Simulation summary

Task: estimate the vdW-DF3-opt1 result for Zn5Ag (P4/mmm).
Answer: minimum optical phonon frequency ω_min at the Γ point (imaginary modes negative) 29.91 cm⁻¹

Q: What does DFT (PBEsol) give for Al₂PtRh (Pmmm)?
A: The minimum optical phonon frequency ω_min at the Γ point (imaginary modes negative) is 97.01 cm⁻¹.

Q: What does hybrid DFT (HSE06) give for AuSbSn₂ (R3̄m)?
A: The minimum optical phonon frequency ω_min at the Γ point (imaginary modes negative) is 67.23 cm⁻¹.

Q: What does HSE06+D3(BJ) give for Hf₂S₅SeTi (Cm) (+3% strain applied along the [100] axis)?
A: The minimum optical phonon frequency ω_min at the Γ point (imaginary modes negative) is 52.53 cm⁻¹.

Task: estimate the PET-MAD-S 1.6 (machine-learned potential) result for cesium hexachloroniobate(V) (R3̄) (at 4 GPa).
Answer: minimum optical phonon frequency ω_min at the Γ point (imaginary modes negative) 71.14 cm⁻¹

Q: What does PET-OMAD-S (machine-learned potential) give for AuTiZr (Imma)?
A: The minimum optical phonon frequency ω_min at the Γ point (imaginary modes negative) is 40.05 cm⁻¹.

Q: What does PET-MAD-S 1.6 (machine-learned potential) give for Ge₃PtSr (I4mm) (+1.2% strain applied along the [001] axis)?
A: The minimum optical phonon frequency ω_min at the Γ point (imaginary modes negative) is 84.65 cm⁻¹.

Q: What does r2SCAN+rVV10 give for bismuth bromide (C2/m)?
A: The minimum optical phonon frequency ω_min at the Γ point (imaginary modes negative) is 35.63 cm⁻¹.

Q: What does DFT (r2SCAN) give for GeHf₂Mg₂O₈ (C2)?
A: The minimum optical phonon frequency ω_min at the Γ point (imaginary modes negative) is 94.48 cm⁻¹, the mean clamped-ion dielectric constant is 3.572 and the directionally averaged long-wavelength refractive index is 1.890.

Task: estimate the DFT (PBEsol) result for TlPS2Se2 (P1).
Answer: minimum optical phonon frequency ω_min at the Γ point (imaginary modes negative) 54.47 cm⁻¹

Task: estimate the PET-OMAD-S (machine-learned potential) result for rock-salt indium nitride (-0.5% strain applied along the [111] axis).
Answer: minimum optical phonon frequency ω_min at the Γ point (imaginary modes negative) 295.9 cm⁻¹

Task: estimate the PET-OMAD-S+D3(BJ) (machine-learned potential) result for monoclinic benzene (C₆H₆) (at 1 GPa).
Answer: minimum optical phonon frequency ω_min at the Γ point (imaginary modes negative) 53.68 cm⁻¹

Task: estimate the DFT (PBEsol) result for ordered ZnSe₀.₅Te₀.₅ (Pmc2₁).
Answer: minimum optical phonon frequency ω_min at the Γ point (imaginary modes negative) 42.00 cm⁻¹

Task: estimate the hybrid DFT (HSE06) result for CuAu-type IrNb (-0.5% strain applied along the [100] axis).
Answer: minimum optical phonon frequency ω_min at the Γ point (imaginary modes negative) 150.5 cm⁻¹

Task: estimate the DFT (r2SCAN) result for F₆PdSn (R3̄) (+0.75% (0001) biaxial strain).
Answer: minimum optical phonon frequency ω_min at the Γ point (imaginary modes negative) -45.15 cm⁻¹

Q: What does HSE06+D3 give for Bi4Sb2S3 (P-3m1)?
A: The minimum optical phonon frequency ω_min at the Γ point (imaginary modes negative) is -55.77 cm⁻¹.

Task: estimate the PET-OMAD-S (machine-learned potential) result for BaGePRh₂ (I4mm).
Answer: minimum optical phonon frequency ω_min at the Γ point (imaginary modes negative) 82.24 cm⁻¹

Q: What does DFT (PBEsol) give for Al₄IrPd (C2/m)?
A: The minimum optical phonon frequency ω_min at the Γ point (imaginary modes negative) is 80.14 cm⁻¹.

Task: estimate the HSEsol result for PbTa₅ (Cmmm).
Answer: minimum optical phonon frequency ω_min at the Γ point (imaginary modes negative) 67.58 cm⁻¹

Task: estimate the DFT (PBEsol) result for Mg₆S₅Se (C2/m).
Answer: minimum optical phonon frequency ω_min at the Γ point (imaginary modes negative) 127.7 cm⁻¹, mean clamped-ion dielectric constant 5.715, orientation-averaged phonon thermal conductivity at room temperature 6.294 W/(m·K), mean phonon thermal conductivity κph at room temperature, excluding phonon-isotope scattering 6.415 W/(m·K) and directionally averaged long-wavelength refractive index 2.390

Task: estimate the hybrid DFT (HSE06) result for NbNi₂Ta₃W₆ (Immm).
Answer: minimum optical phonon frequency ω_min at the Γ point (imaginary modes negative) 109.8 cm⁻¹

Task: estimate the rVV10 result for AsFS₃Se₂ (P1).
Answer: minimum optical phonon frequency ω_min at the Γ point (imaginary modes negative) 27.73 cm⁻¹

Q: What does DFT (PBEsol) give for ordered PbS₀.₆Se₀.₄ (R3̄m) (-3% strain applied along the [0001] axis)?
A: The minimum optical phonon frequency ω_min at the Γ point (imaginary modes negative) is 33.29 cm⁻¹.

Q: What does SevenNet-l3i5+D3(BJ) (machine-learned potential) give for CdFO₂Sb (P2₁/m) (+1% biaxial (100) strain at constant perpendicular cell length)?
A: The minimum optical phonon frequency ω_min at the Γ point (imaginary modes negative) is -59.46 cm⁻¹.